Simulation summary

Sr4FePtO8 (Cmmm) | r²SCAN+U | energy above hull 6 meV/atom | states at Fermi level 0.40 per eV per atom | unenhanced Sommerfeld coefficient 13.2 mJ/(mol K²) | density 6.31 g/cm³ | formation energy with spin-orbit coupling -2.368 eV/atom
titanium platinum cobalt germanide (TiPt2CoGe2) (#187), pressure: 9 GPa | PBEsol+DMFT | electronic heat capacity coefficient γ 21.588 mJ/(mol K²)